Simulation summary

LDA run on ZrCo3Al2 (space group P4/mmm) finished: formation energy = -0.5 eV per atom
r2SCAN shifted to the HSE06 gap run on delta-zinc dicyanoaurate (space group C2/c, No. 15) finished: refractive index at 589 nm (along b) = 1.90, refractive index at 589 nm (along a) = 1.94, refractive index at 589 nm (perpendicular to the ab plane) = 2.04
r2SCAN run on GaAu₂La₅ (space group I4/mcm, No. 140) finished: field gradient Vzz (Ga) = -0.59 ×10²¹ V/m², field gradient's asymmetry (Ga) = 0.00, quadrupole coupling size (Ga) = 2.44 MHz, highest NQR line (Ga) = 1.22 MHz
HSE06+D3(BJ) run on Hf2Zr2S5Se3 (space group Pm), +1.5% shear strain between [100] and [010] finished: calculated smallest direct gap = 1.306 eV
r2SCAN run on MgPd8As2 (space group Cm) finished: states at the Fermi level per eV per atom of its element (Pd 4d) = 0.28, states at the Fermi level per eV per atom of its element (As 4s) = 0.095, states at the Fermi level per eV per atom of its element (As 4p) = 0.38
r2SCAN+rVV10 run on C₁₀H₁₂ClNO₃ (space group P2₁, No. 4) finished: mean Bader charge (C) = 0.33 e, mean Bader charge (H) = 0.15 e, mean Bader charge (O) = -1.17 e, mean Bader charge (N) = -1.32 e, mean Bader charge (Cl) = -0.24 e
r2SCAN run on Sr₁₂Ba (space group I4/m, No. 87) finished: plasma frequency = 2.64 eV, rms Fermi velocity = 4.64 ×10⁵ m/s, resistivity times mean free path = 34.5 ×10⁻¹⁶ Ω m², lowest plasma frequency = 2.60 eV, highest plasma frequency = 2.70 eV, resistivity times mean free path along best axis = 33.7 ×10⁻¹⁶ Ω m²
r2SCAN+SOC run on AgPt2S4 (space group P2/m) (remark: The undoped crystal's own electrons and holes change the coefficient by 10 μV/K or more up to 10¹⁸ per cm³ at 600 K and up to 10¹⁹ at 900 K, and the second set's often at heavier doping and lower temperature too. Those values, of which some even have their sign reversed, hang on the gap, and on giving electrons and holes the same relaxation time. r2SCAN usually makes a gap too narrow. HSE06 gives these bands a gap of 1.12 eV) finished: undoped carriers of each sign (300 K) = 1.5e+15 per cm³, undoped carriers of each sign (600 K) = 5.2e+17 per cm³, undoped carriers of each sign (900 K) = 5.7e+18 per cm³
rMS-RPBEl run on GdScSn (space group I4/mmm) finished: net magnetic moment = 2.6 μB per atom
r2SCAN run on CaRhIr (space group Imma) finished: calculated band gap = 0.0 eV
r2SCAN run on ZnCuMg₆ (space group I4/mmm, No. 139) finished: field gradient Vzz (Cu) = 0.71 ×10²¹ V/m², field gradient's asymmetry (Cu) = 0.00, quadrupole coupling size (Cu) = 3.78 MHz, highest NQR line (Cu) = 1.89 MHz, field gradient Vzz (Zn) = 0.97 ×10²¹ V/m², field gradient's asymmetry (Zn) = 0.00
r2SCAN shifted to the HSE06 gap run on ZrBaNaF₇ (space group Pnma, No. 62) finished: refractive index at 589 nm (along a) = 1.53, refractive index at 589 nm (along b) = 1.54, refractive index at 589 nm (along c) = 1.52
r2SCAN run on GaAl3O6 (space group R-3) finished: elastic constant (C11) = 475 GPa, elastic constant (C12) = 171 GPa, elastic constant (C13) = 126 GPa, elastic constant (C33) = 468 GPa, elastic constant (C44) = 129 GPa, elastic constant (C14) = -21.7 GPa
HSE06 run on Zn2GaIn (space group Pmma) finished: calculated band gap = 0.0 eV
r2SCAN run on CuAlGeSe4 (space group I-4) finished: elastic constant (C11) = 68.3 GPa, elastic constant (C12) = 31.8 GPa, elastic constant (C13) = 34.3 GPa, elastic constant (C33) = 70.7 GPa, elastic constant (C44) = 37.3 GPa, elastic constant (C66) = 39.6 GPa
r2SCAN+rVV10 run on TaTlCl₆ (space group C2/c, No. 15) finished: nearest neighbours (Ta–Cl) = 2.36 Å, nearest neighbours (Tl–Cl) = 3.44 Å